{"compound": "In4Ag3O8", "space_group": "R-3m", "method": "r2SCAN", "volume of the conventional unit cell (hexagonal axes, Z = 3) [Å³]": 612.4, "volume per atom [Å³]": 13.61}
{"compound": "PbSnS2", "space_group": "Pmmn", "method": "PET-OMat-S (machine-learned potential)", "volume of the unit cell [Å³]": 208.2, "number of formula units Z": 2}